DFT results

Task: estimate the r2SCAN+rVV10 result for Ba5CaTe6 (space group C2/m).
Answer: distance to the next valence band 0.00 eV

Task: estimate the r2SCAN+rVV10 result for the lead erbium selenide PbEr2Se4 (space group Pnma).
Answer: distance to the next valence band 0.06 eV

Q: What does DFT-r2SCAN give for NaHgAsO4 (space group Cmcm)?
A: The distance to the next valence band is 0.00 eV.

Task: estimate the r2SCAN+rVV10 result for Rb6ZnS4 (space group P63mc).
Answer: distance to the next valence band 0.00 eV

Q: What does DFT-r2SCAN give for Ca6Si2O (space group P21/c)?
A: The distance to the next valence band is 0.00 eV.

Task: estimate the DFT-r2SCAN result for N-diniobium pentoxide.
Answer: distance to the next valence band 0.01 eV

Task: estimate the r2SCAN+rVV10 result for C6H8N2 (space group P21/c).
Answer: distance to the next valence band 0.24 eV

Q: What does r2SCAN+rVV10 give for Ba5TeSe4 (space group Immm)?
A: The distance to the next valence band is 0.00 eV.

Task: estimate the DFT-r2SCAN result for NH4Ho(SO4)2·H2O (space group P21/c).
Answer: distance to the next valence band 0.00 eV

Q: What does DFT-r2SCAN give for Ba9Nb2O(CN2)N8 (space group P-1)?
A: The distance to the next valence band is 0.00 eV.

Q: What does r2SCAN+rVV10 give for C4H8ClN5 (space group P-1)?
A: The distance to the next valence band is 0.01 eV.

Task: estimate the r2SCAN+rVV10 result for Cu2InGaTe2Se2 (space group C2).
Answer: distance to the next valence band 0.01 eV

Task: estimate the DFT-r2SCAN result for AgRhF4 (space group Cmmm).
Answer: distance to the next valence band 0.21 eV

Task: estimate the r2SCAN+rVV10 result for the cesium potassium copper chloride Cs3KCu2Cl6 (space group P-3m1).
Answer: distance to the next valence band 0.00 eV

Q: What does DFT-r2SCAN give for anatase-type ZrO2 (space group I41/amd)?
A: The distance to the next valence band is 0.00 eV.

Task: estimate the DFT-r2SCAN result for the lead yttrium silver fluoride PbYAgF6 (space group P-31c).
Answer: distance to the next valence band 0.00 eV

Task: estimate the r2SCAN+rVV10 result for C6H8O6 (space group P21).
Answer: distance to the next valence band 0.02 eV

Task: estimate the DFT-r2SCAN result for Ho2O2S (space group P-3m1).
Answer: distance to the next valence band 0.00 eV

Task: estimate the r2SCAN+rVV10 result for YAgTeSe (space group Cmm2).
Answer: distance to the next valence band 0.39 eV

Q: What does DFT-r2SCAN give for the lithium dysprosium bismuth sulfide Li4Dy3BiS8 (space group R-3m)?
A: The distance to the next valence band is 0.67 eV.

Task: estimate the r2SCAN+rVV10 result for K2GeSe2S (space group P-1).
Answer: distance to the next valence band 0.00 eV

Task: estimate the DFT-r2SCAN result for RbLi2Mg2F7 (space group I4/mmm).
Answer: distance to the next valence band 0.00 eV

Q: What does r2SCAN+rVV10 give for the lithium promethium yttrium telluride Li3Pm2YTe6 (space group C2/m)?
A: The distance to the next valence band is 0.02 eV.

Q: What does DFT-r2SCAN give for RbK2LaF6 (space group R3)?
A: The distance to the next valence band is 0.00 eV.

Task: estimate the DFT-r2SCAN result for CsK2AuO2 (space group Pnma).
Answer: distance to the next valence band 0.00 eV

Task: estimate the r2SCAN+rVV10 result for C14H15N3O4 (space group P-1).
Answer: distance to the next valence band 0.01 eV

Q: What does r2SCAN+rVV10 give for C18H14O4 (space group P-1)?
A: The distance to the next valence band is 0.00 eV.

Q: What does DFT-r2SCAN give for Rb2Pt(OH)6 (space group R-3)?
A: The distance to the next valence band is 0.19 eV.

Q: What does r2SCAN+rVV10 give for the rubidium titanium selenide Rb2TiSe3 (space group Cmcm)?
A: The distance to the next valence band is 0.03 eV.

Task: estimate the r2SCAN+rVV10 result for Cs2KAsBr6 (space group Fm-3m).
Answer: distance to the next valence band 0.34 eV

Q: What does DFT-r2SCAN give for the potassium sodium technetium oxide K3Na2TcO6 (space group C2/m)?
A: The distance to the next valence band is 0.00 eV.

Q: What does DFT-r2SCAN give for NaAlSeS (space group I212121)?
A: The distance to the next valence band is 0.17 eV.